PET-MAD-S 1.6 (machine-learned potential) predicts that V2TaC2 (R-3m, #166) (-0.8% (11-20) biaxial strain) has a mean atomic volume of 11 Å³ per atom.
hybrid DFT (HSE06) predicts that MnAgAs2O7 (C2, #5) has a highest Mn on-site moment magnitude within atom-centered spheres of 3.40 μ_B.
hybrid DFT (HSE06) predicts that Au3Cd2Si (R-3m, #166) has a lowest zone-center optical phonon frequency (negative if imaginary) of -47.68 cm^-1.
r2SCAN + spin-orbit coupling gives PtZnMgO4 (Imma, #74) a S (undoped, 900 K) of -511 μV/K.
r2SCAN shifted to the HSE06 gap predicts that Ag2KPS4 (I-42m, #121) has a long-wavelength index of refraction of 2.30, a high-frequency relative permittivity of 5.28, an optical constant n at 589 nm of 2.42, a long-wavelength Δn of 0.135, a birefringence Δn at 589 nm of 0.150 and a direct absorption edge (α = 1 μm⁻¹) of 3.43 eV.
r2SCAN+rVV10 gives a-Ga14.4Bi13.7Te9.9O62 (remark: a learned potential made the glass) a density of 6.60 g cm⁻³.
r2SCAN+rVV10 gives Sn4SeS5 (C2/m, #12) a mean interband ε″ (800–2500 nm) of 12.
r2SCAN+U predicts that WBe2TlF8 (R-3, #148) has a N_v at 300 K of 3.1e+20 per cm³, a separation of the two highest valence bands in the VBM spin channel of 0.20 eV and a depth of the opposite-spin valence-band top below the VBM of 1.52 eV.
r2SCAN + spin-orbit coupling predicts that holes in K3(CO3)F (R-3c) (remark: The holes are so heavy that they may hop rather than move in bands, which the calculation assumes) has a max. power factor/τ (T = 300 K) of 4.4 ×10¹⁰ W/(m K² s), a max. power factor/τ (T = 600 K) of 3.4 ×10¹⁰ W/(m K² s) and a max. power factor/τ (T = 900 K) of 2.5 ×10¹⁰ W/(m K² s).
r2SCAN+rVV10 predicts that RuCr2S5 (P-1, #2) has a mean atomic volume of 17 Å³ per atom.
DFT (PBEsol) predicts that rutile CrO2 (P42/mnm) has a current-weighted MFP at 300 K of 4.3 nm and a transport spin polarization P (majority minus minority) of 100 %.
PBEsol+DMFT at 600 K with a fixed double counting predicts that CoSm2BaO5 (Immm, #71) (double counting: fixed, bands: pbesol, kelvin: 600) (remark: 4f levels left out) has a proportion of states on the magnetic ions at the poorer edge of the DMFT band gap, defined as 0 if the gap is absent or set by a broad band of 44 %.
HSE06+BSE gives lithium orthotantalate (Li3TaO4) (C2/m, #12) (under biaxial strain of +2% in the (001) plane, other dimensions fixed) an E_B of the lowest-lying direct exciton of 1.161 eV, an energy of the first bright exciton of 2.955 eV and a n at 589 nm including e–h interaction of 2.061.
hybrid DFT (HSE06) gives Ca3Co3(AsO4)4 (P21/c) a computed direct band gap of 4.21 eV.
r2SCAN with HSE06 band edges predicts that an O vacancy defect in Nb3Bi7O18 (P1, #1) (1a site, fractional coordinates 0.31, 0.47, 0.93, growth limit where the defect forms most readily) (remark: further charges may be stable) has an energy of formation for net charge +2 with the electron chemical potential at the VBM of -3.52 eV, an energy of formation for net charge +1 with the electron chemical potential at the VBM of -0.94 eV and an energy of formation for net charge 0 with the electron chemical potential at the VBM of 1.58 eV.
hybrid DFT (HSE06) gives Ag3SbO4 (P4122, #91) a computed direct band gap of 1.45 eV, a density of 7.48 g cm⁻³ and an energy relative to competing phases of 20 meV/atom.
r2SCAN + spin-orbit coupling gives hole carriers in BaLiAs (P-6m2, #187) (remark: The undoped crystal's own electrons and holes change the coefficient by 10 μV/K or more up to 10¹⁸ per cm³ at 900 K, and the second set's often at heavier doping and lower temperature too. Those values hang on the gap, and on giving electrons and holes the same relaxation time. r2SCAN usually makes a gap too narrow. HSE06 gives these bands a gap of 1.20 eV) a thermoelectric power at 900 K and a carrier density of 1e+18 cm⁻³ of 590 μV/K, a thermoelectric power at 900 K and a carrier density of 1e+19 cm⁻³ of 437 μV/K, a thermoelectric power at 900 K and a carrier density of 1e+20 cm⁻³ of 253 μV/K and a thermoelectric power at 900 K and a carrier density of 1e+21 cm⁻³ of 122 μV/K.
r2SCAN+rVV10 gives IrAsS4 (C2/m, #12) (at a temperature of 600 K) a cubic anharmonic force as a percentage of the harmonic force at classical thermal displacements of 18, a percent 4-phonon contribution to τ⁻¹ of heat-carrying phonons of 7 and a percentage of lattice thermal conductivity from wave-like tunnelling of 1.
DFT (r2SCAN) gives Pd2CuAg (P4/mmm) a magnetic moment of 0.0 μB/atom.
r2SCAN+rVV10 predicts that Sn2AsPS6 (R3, #146) has a reciprocal of the direction-averaged inverse hole effective mass of 0.750 m_e and a frequency of the highest optical mode at Γ in the computed cell of 556.1 cm^-1.
DFT (r2SCAN) predicts that Al5Fe (I4/mcm, #140) has an elastic constant C11 of 179 GPa, an elastic constant C12 of 43.2 GPa, an elastic constant C13 of 46.8 GPa, an elastic constant C33 of 240 GPa, an elastic constant C44 of 38.6 GPa and an elastic constant C66 of 50.3 GPa.
DFT (r2SCAN) predicts that AgZnGaS3 (Cm) (at 300 K) has a phonon thermal conductivity in the a direction inside one 100 nm grain of 1.3 W m⁻¹ K⁻¹, an intragrain lattice thermal conductivity along b for a grain size of 100 nm of 2.5 W m⁻¹ K⁻¹ and a lattice thermal conductivity along the c axis within a single 100 nm grain of 1.2 W m⁻¹ K⁻¹.
DFT (r2SCAN) gives SnAuYCa (F-43m, #216) a color coordinate L* of 77, an a* coordinate in CIELAB color space of -2, a CIELAB yellow-blue coordinate b* of -2 and a C* of 2.
r2SCAN+D3(BJ)-ATM gives FrGaO2 (I-42d) (-1.2% biaxial strain in the (001) plane) a lowest zone-center optical phonon frequency (negative if imaginary) of 42.81 cm^-1, a direction-averaged optical dielectric constant of 3.530, an orientationally averaged refractive index in the long-wavelength limit of 1.879 and a linear birefringence (e-ray index minus o-ray index) of -0.007.